Computed values

* Ni5Rh2Pt5 (space group C2/m): r2SCAN conventional cell volume (24 atoms) 319.9 Å³, volume per atom 13.33 Å³
* cubic K2AgSbCl6: PBEsol cell volume (Z = 4) 1146 Å³, volume per atom 28.65 Å³
* MgTaRu2 (space group Fm-3m): PET-OMAD-S (machine-learned potential) volume of the conventional unit cell 236.8 Å³, number of formula units Z 4, volume per atom 14.80 Å³
* ordered PbGe2.5Si2.5 (space group P3m1): r2SCAN cell volume V 291.0 Å³, number of atoms in the cell 12
* FePdPt2Ni4 (space group P-4m2): EAM (force field) unit cell volume 195.2 Å³, number of formula units Z 2
* Cd3HgSe4 (space group Amm2): PET-OMat-S (machine-learned potential) cell volume V 482.1 Å³, number of formula units Z 2, volume per atom 30.13 Å³
* NiPd3Au2Zn2 (space group Fmmm): SevenNet-l3i5 (machine-learned potential) unit-cell volume (Z = 4) 486.9 Å³
* SrAg6As2 (space group P4/mmm): r2SCAN conventional cell volume 180.4 Å³, number of formula units Z 1, volume per atom 20.04 Å³